DFT results

* Ga1 Ge1 Y1 in I4₁md: r2SCAN density 6.22 g/cm^3
* Hf3 Mo1 Zn2 in Cmmm: r2SCAN density 11.69 g/cm^3, formation energy with respect to competing phases 5 meV per atom, cohesive energy 4.83 eV/atom, DOS at E_F 0.76 per eV per atom
* Ga1 Ge1 N3 Zn1 in Cc: r2SCAN density 6.07 g/cm^3, cohesive energy 4.19 eV/atom
* Fe3Te4 in C2/m: r2SCAN density 6.41 g/cm^3, formation energy with respect to competing phases 46 meV per atom, cohesive energy 3.36 eV/atom, DOS at E_F 0.43 per eV per atom
* ordered K₁.₅Na₁.₅Bi in P3̄m1: r2SCAN+rVV10 density 3.45 g/cm^3, formation energy with respect to competing phases 13 meV per atom, cohesive energy 1.93 eV/atom
* HgMnS2 in C2/m: r2SCAN density 6.09 g/cm^3, formation energy with respect to competing phases 79 meV per atom, cohesive energy 3.00 eV/atom
* Ba2AgP in Fm-3m: r2SCAN+rVV10 density 5.64 g/cm^3, formation energy with respect to competing phases 97 meV per atom, cohesive energy 3.58 eV/atom
* Ge2 La3 Mg3 Pd1 in P6̄2m: r2SCAN density 5.55 g/cm^3, formation energy with respect to competing phases -44 meV per atom, cohesive energy 3.96 eV/atom, DOS at E_F 0.61 per eV per atom
* amorphous 70.1SiO₂–19.5K₂O–10.4P₂O₅ (mol%): r2SCAN+rVV10 (remark: a learned potential made the glass) density 2.32 g/cm^3
* Al2 Ga1 Ni5 in Cmmm: r2SCAN density 7.61 g/cm^3, formation energy with respect to competing phases -5 meV per atom, cohesive energy 4.66 eV/atom, DOS at E_F 0.48 per eV per atom
* Ba1 Li2 Nb4 O8 in P2₁/m: r2SCAN+rVV10 density 6.20 g/cm^3, formation energy with respect to competing phases 28 meV per atom, cohesive energy 6.46 eV/atom
* Na2 Pb5 Pt3 in Cmc2₁: r2SCAN density 11.55 g/cm^3, formation energy with respect to competing phases 27 meV per atom, cohesive energy 3.64 eV/atom, DOS at E_F 0.47 per eV per atom
* As5 Ta4 W1 in I4₁: r2SCAN+rVV10 density 12.57 g/cm^3, formation energy with respect to competing phases 61 meV per atom, cohesive energy 6.18 eV/atom, DOS at E_F 0.40 per eV per atom
* amorphous 59.5Ga₂O₃–20.7In₂O₃–19.8SiO₂ (mol%): r2SCAN+rVV10 (remark: a learned potential made the glass) density 5.277 g/cm^3, Young's modulus 107.858 GPa, average coordination number of the cations 4.694, average bond length 1.932 Å, formation energy E_f -2.067 eV/atom
* Ru3O8 in Pmna: r2SCAN density 6.18 g/cm^3, formation energy with respect to competing phases 33 meV per atom, cohesive energy 4.74 eV/atom, DOS at E_F 0.44 per eV per atom
* ScRhTe in F-43m: r2SCAN+rVV10 density 7.47 g/cm^3, formation energy with respect to competing phases -77 meV per atom, cohesive energy 5.35 eV/atom